At the r²SCAN+rVV10 level, YSbTe [P4/nmm, tetragonal] shows a reflectance (450 nm) of 41 %, a reflectance (550 nm) of 32 %, a reflectance (633 nm) of 37 % and a reflectance (650 nm) of 39 %.
According to r²SCAN, ThWO4(TeO3) [P21/c, monoclinic] has a distance to the next valence band of 0.19 eV.
According to LDA, La2Ni2GeSi [P-6m2, hexagonal] has an energy of formation of -0.6 eV/atom.
At the r²SCAN with HSE06 band edges level, the point defect H(i) in PtSnSe [Pca21, orthorhombic] shows a transition level above valence band (+1/0) of 0.64 eV and a transition level below conduction band (+1/0) of 0.00 eV.
According to HSEsol, the point defect Bi(Sn) (next to 2 Ag and 5 Au) in Au7AgIn6Sn2 [Pmm2, orthorhombic] (substituted fraction x = 1/4) has a density of states within about 0.4 eV of the Fermi level of 0.284 states/eV per atom.
At the r²SCAN+rVV10 with HSE06 band edges level, Pt(100) [Fm-3m] on SrBi2Ta2O9(100) [Cmc21] (remark: this method failed a lab check: a barrier's change between two metals on one substrate) shows an electron barrier of 1.55 eV and a hole barrier of 2.19 eV. As measured, Pt on SrBi2Ta2O9 has a Schottky barrier for electrons of 0.8 eV (film, Pt/SBT/Pt capacitor, Schottky emission leakage current).
At the HSE06 level, Ti3Mo2Si3C8 [P3m1] shows a volume of 12 Å³/atom.
According to vdW-DF2, the point defect Mn(Ta) (site 2 of 2) in TaZn3 [P63/mmc, hexagonal] (substituted fraction x = 1/12) (remark: doubtful: it includes the strain energy of another functional's geometry) has a substitution energy of 0.3 eV.
According to r²SCAN, LiTlNd2Mo4O16 [C2/c, monoclinic] has an elastic constant (C46) of -3.6 GPa.
At the r²SCAN+rVV10 level, HoZrSb [I4/mmm, tetragonal] shows a quadrupole coupling size (Sb) of 27.0 MHz and a highest NQR line (Sb) of 8.09 MHz.
According to r²SCAN, ZnInON [Pmc21, orthorhombic] (calculated at 600 K) has a cubic forces at classical thermal displacements percent of harmonic of 28, a four phonon percent of heat carrying phonons scattering of 16 and a tunnelling percent of conductivity of 3.
At the PBEsol, with HSE06's band energies level, AgZn2GaSe4 [I-42m, tetragonal] shows an acoustic phonons' share of the holes' resistance, to the nearest 5% of 5 %, a momentum relaxation time of holes of 31 fs, a hole mobility along c, where the crystal is tetragonal, trigonal or hexagonal of 84 cm²/(V s), a hole mobility from full matrix elements, along the best axis of 84 cm²/(V s), a size of the Seebeck coefficient with 10¹⁸ holes per cm³, by that model of 460 μV/K and a holes' density-of-states mass on HSE06's bands of 0.78 mₑ.
At the r²SCAN level, Sr2Ir4InSb3 [P-4m2, tetragonal] shows an elastic constant (C11) of 162 GPa, an elastic constant (C12) of 85.1 GPa, an elastic constant (C13) of 105 GPa, an elastic constant (C33) of 191 GPa, an elastic constant (C44) of 46.6 GPa and an elastic constant (C66) of 40.3 GPa.
At the r²SCAN level, the (100) facet of Ir2SnSb4Te [Pnnm, orthorhombic] shows a work function of 4.8 eV.
At the N12 level, ordered Mg0.5Hg0.5S [R-3m, rhombohedral] shows a static permittivity of 9.
According to r²SCAN, SrPt3Cu2 [P6/mmm, hexagonal] has an absorption of a small sphere in water (400 to 700 nm) of 16 μm²/μm³ and an absorption of a small sphere in water (700 to 1350 nm) of 3.5 μm²/μm³.